DFT results

| Crystal | Symmetry | System | measured | Functional | Remark | Electronic specific heat coefficient [mJ/(mol K²)] |
|---|---|---|---|---|---|---|
| Mn3CuAl4 | Pmmm, no. 47 | - | - | PBEsol+DMFT | - | 108.56 |
| MoNbSeTe3 | P3m1, no. 156 | - | - | PBEsol+DMFT | - | 11.382 |
| Co2HfSi2 | I4/mmm, no. 139 | - | - | PBEsol+DMFT | doubtful: differences from other cells or methods may come from unequal k-meshes, smearings or other settings | 7.490 |
| VIr5 | Cmmm, no. 65 | - | - | PBEsol+DMFT | - | 9.624 |
| Rh5Ni | P4/mmm, no. 123 | -1% strain applied along the [001] axis | - | PBEsol+DMFT | - | 27.336 |
| HfTi2Au | P4/mmm, no. 123 | - | - | PBEsol+DMFT | - | 11.600 |
| TiCo7 | Fm-3m | -0.75% biaxial strain in the (001) plane | - | PBEsol+DMFT | - | 47.488 |
| Hf3Mo2Pd | P4/mmm, no. 123 | at the lattice parameters of Nb3Mo2Pd | - | PBEsol+DMFT | - | 11.628 |
| CoSi | Pnma, no. 62 | - | CoSi (B20, P213): Sommerfeld coefficient 1.1 mJ/(mol K²) | PBEsol+DMFT | - | 4.628 |
| Ti4C2PSe | P-6m2, no. 187 | - | - | PBEsol+DMFT | - | 8.272 |
| Hf2Ti2CN3 | P-3m1, no. 164 | - | - | PBEsol+DMFT | - | 5.976 |
| TiNbCo4 | F-43m | - | - | PBEsol+DMFT | - | 36.990 |
| SrNi2Ge | P63/mmc | - | - | PBEsol+DMFT | - | 6.544 |
| TaNbGe (001) | Pnma, no. 62 | 8.4 Å thick layer | - | PBEsol+DMFT | - | 3.288 |
| HfTaMn2 | P4/mmm | - | - | PBEsol+DMFT | - | 11.752 |
| V3CrAl2C2 | P3m1, no. 156 | - | - | PBEsol+DMFT | - | 14.720 |
| D022 VPt3 | I4/mmm, no. 139 | - | - | PBEsol+DMFT | - | 16.976 |
| MgCdCo2Ni2In2 | P-4m2, no. 115 | 1/1 superlattice | - | PBEsol+DMFT | - | 27.208 |
| La4CuO7 | C2/m | at 20 GPa | - | PBEsol+DMFT | - | 2.34 |
| NiAlGe | P4/nmm, no. 129 | - | - | PBEsol+DMFT | - | 2.388 |
| TiW2Sn | Ama2, no. 40 | - | - | PBEsol+DMFT | - | 2.972 |
| NdRh6Ge4 | P-6m2 | at 16 GPa | - | PBEsol+DMFT | - | 9.03 |
| Nb2W | I4/mmm, no. 139 | - | - | PBEsol+DMFT | - | 7.857 |
| Co2HfGa | P4/mmm, no. 123 | - | - | PBEsol+DMFT | - | 7.828 |